Calculated properties

crystal & symmetry & functional & result \\
\hline
InAsTe₃ & Cmc2₁, No. 36 & r2SCAN+rVV10 & unit cell volume (Z = 4) 606.2 Å³ \\
La4FeSb2Se10 & Pbcm & DFT (r2SCAN) & unit cell volume 1750 Å³; number of atoms in the cell 68 \\
LiOH·4H₂O & P1, No. 1 & r2SCAN+D4 & volume of the unit cell 101.0 Å³; number of formula units Z 1; volume per atom 6.730 Å³ \\
calcium difluoride & Fm3̄m, No. 225 & DFT-PBEsol & volume of the conventional unit cell (12 atoms) 159.3 Å³ \\
Sr2GaAl7 & P-4m2 & SevenNet-0 (machine-learned potential) & cell volume V (10 atoms) 223.7 Å³; volume per atom 22.37 Å³ \\
rutile tin(IV) oxide & - & DFT (r2SCAN) & volume of the conventional unit cell (6 atoms) 72.52 Å³ \\
Ce2ZrO6 & P-3m1 & DFT-PBEsol & cell volume 111.1 Å³; number of formula units Z 1; volume per atom 12.34 Å³ \\
cubic lanthanum dihydride & - & HISS & unit-cell volume 180.8 Å³; number of formula units Z 4 \\
Cr₂TiV₂O₁₀ & Pm, No. 6 & r2SCAN+U & cell volume V (60 atoms) 673.2 Å³; volume per atom 11.22 Å³ \\
TaRu₄Al₃ & Pmmm, No. 47 & SCAN & unit cell volume (8 atoms) 109.5 Å³ \\
La₃P₂O & Pnma, No. 62 & DFT (r2SCAN) & conventional cell volume (Z = 4) 599.5 Å³ \\
LiZnGeVN₄ & I4̄, No. 82 & r2SCAN+rVV10 & conventional cell volume 176.6 Å³; number of formula units Z 2; volume per atom 11.04 Å³ \\
TiSnO₄ & P2₁, No. 4 & DFT-PBE & conventional cell volume (12 atoms) 288.2 Å³ \\
Bi(BF₄)F₂ & P1, No. 1 & r2SCAN+rVV10 & unit cell volume (8 atoms) 101.6 Å³ \\
SrAl₂ZrO₆ & I4̄2m, No. 121 & DFT-PBEsol & unit cell volume 203.0 Å³; number of formula units Z 2; volume per atom 10.15 Å³ \\
gamma′-Pt₃Al & - & DFT-PBEsol & cell volume V 57.94 Å³; number of formula units Z 1 \\
KNa(NO₂)₂ & C2/m, No. 12 & DFT (r2SCAN) & unit-cell volume 247.8 Å³; number of atoms in the cell 16 \\
PbCl2-type tin dichloride & - & r2SCAN+D3 & cell volume V (12 atoms) 319.3 Å³ \\
NaB3O5 & P21/c & PBE+D3 & unit cell volume (108 atoms) 1212 Å³ \\
Li₂HfTeO₆ & R3, No. 146 & DFT (r2SCAN) & cell volume (hexagonal axes, 30 atoms) 318.0 Å³; volume per atom 10.60 Å³ \\
cadmium(II) telluride & - & DFT-PBE & cell volume V 291.3 Å³; number of formula units Z 4 \\
SrGeH₆ & Fm3̄m, No. 225 & r2SCAN-L & cell volume V (32 atoms) 515.8 Å³; volume per atom 16.12 Å³ \\
niobyl arsenate & P4/nmm, No. 129 & DFT (r2SCAN) & unit cell volume 182.5 Å³; number of atoms in the cell 14 \\
ScAl₂B₅N₈ & P3m1, No. 156 & r2SCAN+D3(BJ) & volume of the unit cell 171.4 Å³; number of atoms in the cell 16 \\